## ordered Mg₀.₅Zn₀.₅O (Pmc2₁, no. 26), temperature: 300
DFT (r2SCAN) results
r2SCAN Boltzmann-transport lattice thermal conductivity κl along the best-conducting direction at room temperature: 38.87 W m-1 K-1
mean κ_lat at room temperature with no phonon–isotope scattering (r2SCAN phonon BTE): 35.64 W m-1 K-1
fractional four-phonon contribution to the inverse lifetime of heat-carrying phonons at room temperature from Boltzmann transport theory at the r2SCAN level: 5.9 %
r2SCAN BTE mean free path Λ50 at 50% thermal conductivity accumulation at room temperature: 113.6 nm
κL along a at room temperature (BTE, r2SCAN): 38.87 W m-1 K-1
phonon thermal conductivity along b at room temperature from r²SCAN Boltzmann transport calculations: 28.21 W m-1 K-1

## Sc₄Ru₂CuGa (R3̄m, no. 166)
DFT (r2SCAN) results
electron occupation of the 3d subshell per scandium atom: 1.8
mean energy of the filled scandium 3d states measured from the Fermi level: -2.05 eV
electron occupation of the 4d subshell per ruthenium atom: 7.5
mean energy of the filled ruthenium 4d states measured from the Fermi level: -2.08 eV
electron occupation of the 3d subshell per copper atom: 9.7
mean energy of the filled copper 3d states measured from the Fermi level: -3.42 eV

## Y₂ScN₃ (P3̄m1, no. 164), p-type transport
HSE06 with spin–orbit coupling results
thermopower S with 1e+18 carriers/cm³ at room temperature: 470 μV/K
thermopower S with 1e+19 carriers/cm³ at room temperature: 282 μV/K
thermopower S with 1e+20 carriers/cm³ at room temperature: 132 μV/K
thermopower S with 1e+21 carriers/cm³ at room temperature: 40 μV/K

## Zr2Ta2SiGe (Imma)
hybrid DFT (HSE06) results
lowest q = 0 optical phonon frequency ν_opt (minus sign if imaginary): 64.07 1/cm